{"compound": "Ba₂MoO₅", "space_group": "P1", "method": "r²SCAN", "static dielectric constant": 9.9}
{"compound": "LuTaN₂O", "space_group": "Ima2", "method": "PBEsol", "static dielectric constant": 106.8}